Calculated properties

[r2SCAN] orthorhombic LaCu3Ga2 (Cmmm): ΔE_f = -0.40 eV atom⁻¹
[r²SCAN+rVV10 with HSE06 band edges] Na2AuSb (Cmcm), Te on Sb's site, in the growth that favours it most (remark: further charges may be stable): formation energy E_f of the defect with charge +1 for a Fermi level at the top of the valence band = 0.13 eV, formation energy E_f of the defect with charge 0 for a Fermi level at the top of the valence band = 0.79 eV
[r2SCAN] orthorhombic Sc3WC3 (Cmcm): mean Bader charge on scandium atoms = 1.72 e, mean Bader charge on tungsten atoms = 0.67 e, mean Bader charge on carbon atoms = -1.95 e
[r²SCAN+rVV10] monoclinic Nd4TeSe5 (P2_1/m): ΔE_f = -2.14 eV atom⁻¹
[r²SCAN with HSE06 band edges] PdSb/GaN (0001) (remark: this method failed its lab check): Schottky barrier to the conduction band = 0.90 eV, Schottky barrier to the valence band = 2.25 eV
[r²SCAN with HSE06 band edges] rhombohedral Rb2Cd(SeO3)2 (R-3m), vacant cadmium site, Δμ at the growth limit of lowest defect ΔH_f (remark: further charges may be stable): formation energy for E_F in the middle of the band gap = 0.59 eV
[r²SCAN+D3(BJ)] orthorhombic NbMoWReSe8 (Pmm2): density = 8.028 g/cm^3, average nearest-neighbor distance = 2.524 Å, unit cell dimension a = 3.362 Å, b = 12.66 Å, c lattice constant = 5.784 Å, mean distance between the niobium site and the 6 closest atoms = 2.569 Å
[r²SCAN+rVV10] trigonal InHfTe2 (P-3m1): principal EFG component V_zz at the In site = 2.58 ×10²¹ V/m², asymmetry parameter of the electric field gradient at In = 0.00, magnitude of the In quadrupole coupling constant = 48.2 MHz, In NQR frequency ν_NQR (highest line) = 8.04 MHz, principal EFG component V_zz at the Hf site = -8.16 ×10²¹ V/m², asymmetry parameter of the electric field gradient at Hf = 0.00